Simulation summary

Within DFT (r2SCAN), zirconium tantalum nitride (ZrTa<sub>3</sub>N<sub>6</sub>) (space group P2<sub>1</sub>/m) is found to have a plasma energy ħω_p of 1.88 eV, a v<sub>F</sub>,rms of 2.98 ×10⁵ m/s, a bulk resistivity × electron mean free path of 48.9 ×10⁻¹⁶ Ω m², a ħω_p,min of 1.28 eV, a Drude plasma energy (maximum over directions) of 2.61 eV and a product of resistivity and electron mean free path along the most favourable axis of 25.4 ×10⁻¹⁶ Ω m².
Within DFT (r2SCAN), intermetallic YIr<sub>3</sub>Zn<sub>2</sub> (space group P6/mmm) is found to have a plasma energy ħω_p of 4.47 eV, a v<sub>F</sub>,rms of 4.03 ×10⁵ m/s, a bulk resistivity × electron mean free path of 11.2 ×10⁻¹⁶ Ω m², a ħω_p,min of 3.63 eV, a Drude plasma energy (maximum over directions) of 5.80 eV and a product of resistivity and electron mean free path along the most favourable axis of 7.57 ×10⁻¹⁶ Ω m².
Ba<sub>2</sub>Sn<sub>2</sub>Sb<sub>2</sub>As (space group C2/m) was studied in r²SCAN+rVV10, where its plasma energy ħω_p equals 2.24 eV, its v<sub>F</sub>,rms equals 4.75 ×10⁵ m/s, its bulk resistivity × electron mean free path equals 51.9 ×10⁻¹⁶ Ω m², its ħω_p,min equals 1.35 eV, its Drude plasma energy (maximum over directions) equals 2.92 eV and its product of resistivity and electron mean free path along the most favourable axis equals 30.3 ×10⁻¹⁶ Ω m².
Within DFT (r2SCAN), intermetallic ScPdZn<sub>4</sub> (space group F-43m) is found to have a plasma energy ħω_p of 3.29 eV, a v<sub>F</sub>,rms of 2.89 ×10⁵ m/s, a bulk resistivity × electron mean free path of 14.2 ×10⁻¹⁶ Ω m² and a transport spin polarization of 6 %.
SrAgAuZn2 (space group Imm2) was studied in DFT (r2SCAN), where its plasma energy ħω_p equals 5.45 eV, its v<sub>F</sub>,rms equals 8.41 ×10⁵ m/s, its bulk resistivity × electron mean free path equals 14.5 ×10⁻¹⁶ Ω m², its ħω_p,min equals 5.03 eV, its Drude plasma energy (maximum over directions) equals 5.75 eV and its product of resistivity and electron mean free path along the most favourable axis equals 12.4 ×10⁻¹⁶ Ω m².
intermetallic Ti<sub>2</sub>Nb<sub>3</sub>Zn<sub>2</sub> (space group C2/m) was studied in DFT (r2SCAN), where its plasma energy ħω_p equals 3.53 eV, its v<sub>F</sub>,rms equals 2.99 ×10⁵ m/s, its bulk resistivity × electron mean free path equals 13.2 ×10⁻¹⁶ Ω m², its ħω_p,min equals 2.95 eV, its Drude plasma energy (maximum over directions) equals 4.26 eV and its product of resistivity and electron mean free path along the most favourable axis equals 9.61 ×10⁻¹⁶ Ω m².
intermetallic Sr<sub>4</sub>RhPd (space group C2/c) was studied in DFT (r2SCAN), where its plasma energy ħω_p equals 2.38 eV, its v<sub>F</sub>,rms equals 3.71 ×10⁵ m/s, its bulk resistivity × electron mean free path equals 34.1 ×10⁻¹⁶ Ω m², its ħω_p,min equals 1.84 eV, its Drude plasma energy (maximum over directions) equals 3.13 eV and its product of resistivity and electron mean free path along the most favourable axis equals 21.6 ×10⁻¹⁶ Ω m².
Within DFT (r2SCAN), Mg5HfAu6 (space group Immm) is found to have a plasma energy ħω_p of 5.49 eV, a v<sub>F</sub>,rms of 7.89 ×10⁵ m/s, a bulk resistivity × electron mean free path of 13.7 ×10⁻¹⁶ Ω m², a ħω_p,min of 4.62 eV, a Drude plasma energy (maximum over directions) of 6.30 eV and a product of resistivity and electron mean free path along the most favourable axis of 10.9 ×10⁻¹⁶ Ω m².
YScZn2Sn2 (space group P63/mmc) was studied in DFT (r2SCAN), where its plasma energy ħω_p equals 2.26 eV, its v<sub>F</sub>,rms equals 4.97 ×10⁵ m/s, its bulk resistivity × electron mean free path equals 48.9 ×10⁻¹⁶ Ω m², its ħω_p,min equals 1.75 eV, its Drude plasma energy (maximum over directions) equals 2.47 eV and its product of resistivity and electron mean free path along the most favourable axis equals 41.6 ×10⁻¹⁶ Ω m².
Within DFT (r2SCAN), strontium gallium silicide (Sr<sub>2</sub>GaSi) (space group Amm2) is found to have a plasma energy ħω_p of 2.18 eV, a v<sub>F</sub>,rms of 3.81 ×10⁵ m/s, a bulk resistivity × electron mean free path of 40.5 ×10⁻¹⁶ Ω m², a ħω_p,min of 0.96 eV, a Drude plasma energy (maximum over directions) of 3.18 eV and a product of resistivity and electron mean free path along the most favourable axis of 19.6 ×10⁻¹⁶ Ω m².
TmNi2Ge2 (space group I4/mmm) was studied in DFT (r2SCAN), where its plasma energy ħω_p equals 5.03 eV, its v<sub>F</sub>,rms equals 5.04 ×10⁵ m/s, its bulk resistivity × electron mean free path equals 10.8 ×10⁻¹⁶ Ω m², its ħω_p,min equals 4.51 eV, its Drude plasma energy (maximum over directions) equals 5.94 eV and its product of resistivity and electron mean free path along the most favourable axis equals 8.73 ×10⁻¹⁶ Ω m².
Within DFT (r2SCAN), intermetallic SrIr<sub>2</sub>Zn<sub>2</sub> (space group I4/mmm) is found to have a plasma energy ħω_p of 2.16 eV, a v<sub>F</sub>,rms of 3.94 ×10⁵ m/s, a bulk resistivity × electron mean free path of 44.6 ×10⁻¹⁶ Ω m², a ħω_p,min of 1.68 eV, a Drude plasma energy (maximum over directions) of 2.90 eV and a product of resistivity and electron mean free path along the most favourable axis of 26.1 ×10⁻¹⁶ Ω m².
intermetallic Ca<sub>6</sub>IrAg<sub>5</sub> (space group Cmmm) was studied in DFT (r2SCAN), where its plasma energy ħω_p equals 4.51 eV, its v<sub>F</sub>,rms equals 5.29 ×10⁵ m/s, its bulk resistivity × electron mean free path equals 14.6 ×10⁻¹⁶ Ω m², its ħω_p,min equals 4.45 eV, its Drude plasma energy (maximum over directions) equals 4.56 eV and its product of resistivity and electron mean free path along the most favourable axis equals 13.7 ×10⁻¹⁶ Ω m².
Within r²SCAN+rVV10, silver platinum iodide (Ag<sub>2</sub>PtI<sub>5</sub>) (space group Cm) is found to have a plasma energy ħω_p of 2.37 eV, a v<sub>F</sub>,rms of 7.91 ×10⁵ m/s, a bulk resistivity × electron mean free path of 78.4 ×10⁻¹⁶ Ω m², a ħω_p,min of 0.27 eV, a Drude plasma energy (maximum over directions) of 4.09 eV and a product of resistivity and electron mean free path along the most favourable axis of 26.7 ×10⁻¹⁶ Ω m².
Within DFT (r2SCAN), intermetallic Sc<sub>3</sub>CoRh<sub>2</sub> (space group P-3m1) is found to have a plasma energy ħω_p of 3.71 eV, a v<sub>F</sub>,rms of 5.62 ×10⁵ m/s, a bulk resistivity × electron mean free path of 20.9 ×10⁻¹⁶ Ω m², a ħω_p,min of 3.53 eV, a Drude plasma energy (maximum over directions) of 3.80 eV and a product of resistivity and electron mean free path along the most favourable axis of 20.2 ×10⁻¹⁶ Ω m².
Within DFT (r2SCAN), Y3Ru4Ga4 (space group I-43m) is found to have a plasma energy ħω_p of 2.47 eV, a v<sub>F</sub>,rms of 2.58 ×10⁵ m/s and a bulk resistivity × electron mean free path of 21.7 ×10⁻¹⁶ Ω m².
cobalt platinum sulfide (Co<sub>2</sub>PtS<sub>4</sub>) (space group Fd-3m) was studied in DFT (r2SCAN), where its plasma energy ħω_p equals 3.25 eV, its v<sub>F</sub>,rms equals 3.80 ×10⁵ m/s and its bulk resistivity × electron mean free path equals 19.2 ×10⁻¹⁶ Ω m².
Within DFT (r2SCAN), intermetallic Ca<sub>8</sub>Mg<sub>2</sub>Sn (space group Immm) is found to have a plasma energy ħω_p of 2.38 eV, a v<sub>F</sub>,rms of 3.44 ×10⁵ m/s, a bulk resistivity × electron mean free path of 31.9 ×10⁻¹⁶ Ω m², a ħω_p,min of 2.00 eV, a Drude plasma energy (maximum over directions) of 2.74 eV and a product of resistivity and electron mean free path along the most favourable axis of 23.9 ×10⁻¹⁶ Ω m².
Within r²SCAN+U+rVV10, VSbF<sub>2</sub> (space group C2/m) is found to have a plasma energy ħω_p of 6.36 eV, a v<sub>F</sub>,rms of 11.0 ×10⁵ m/s, a bulk resistivity × electron mean free path of 15.3 ×10⁻¹⁶ Ω m², a Drude plasma energy (maximum over directions) of 7.84 eV and a product of resistivity and electron mean free path along the most favourable axis of 9.92 ×10⁻¹⁶ Ω m².
Within DFT (r2SCAN), manganese antimonide (MnSb<sub>3</sub>) (space group Pnma) is found to have a plasma energy ħω_p of 2.63 eV, a v<sub>F</sub>,rms of 4.56 ×10⁵ m/s, a bulk resistivity × electron mean free path of 34.7 ×10⁻¹⁶ Ω m², a ħω_p,min of 2.33 eV, a Drude plasma energy (maximum over directions) of 3.00 eV and a product of resistivity and electron mean free path along the most favourable axis of 27.6 ×10⁻¹⁶ Ω m².
Within DFT (r2SCAN), TbNi2B2C (space group I4/mmm) is found to have a plasma energy ħω_p of 4.74 eV, a v<sub>F</sub>,rms of 4.20 ×10⁵ m/s, a bulk resistivity × electron mean free path of 10.2 ×10⁻¹⁶ Ω m², a ħω_p,min of 4.17 eV, a Drude plasma energy (maximum over directions) of 5.01 eV and a product of resistivity and electron mean free path along the most favourable axis of 9.22 ×10⁻¹⁶ Ω m².
Pd15PtSn4 (space group P4/mmm) was studied in DFT (r2SCAN), where its plasma energy ħω_p equals 2.13 eV, its v<sub>F</sub>,rms equals 2.84 ×10⁵ m/s, its bulk resistivity × electron mean free path equals 36.8 ×10⁻¹⁶ Ω m², its ħω_p,min equals 1.74 eV, its Drude plasma energy (maximum over directions) equals 2.29 eV and its product of resistivity and electron mean free path along the most favourable axis equals 32.2 ×10⁻¹⁶ Ω m².
Within DFT (r2SCAN), intermetallic Hf<sub>3</sub>Pt<sub>2</sub>Al<sub>4</sub> (space group C2/m) is found to have a plasma energy ħω_p of 3.13 eV, a v<sub>F</sub>,rms of 3.66 ×10⁵ m/s, a bulk resistivity × electron mean free path of 19.7 ×10⁻¹⁶ Ω m², a ħω_p,min of 2.73 eV, a Drude plasma energy (maximum over directions) of 3.60 eV and a product of resistivity and electron mean free path along the most favourable axis of 15.0 ×10⁻¹⁶ Ω m².
Within DFT (r2SCAN), intermetallic BaMgAg<sub>2</sub>In (space group I-4m2) is found to have a plasma energy ħω_p of 4.77 eV, a v<sub>F</sub>,rms of 6.64 ×10⁵ m/s, a bulk resistivity × electron mean free path of 15.5 ×10⁻¹⁶ Ω m², a ħω_p,min of 3.65 eV, a Drude plasma energy (maximum over directions) of 5.24 eV and a product of resistivity and electron mean free path along the most favourable axis of 13.0 ×10⁻¹⁶ Ω m².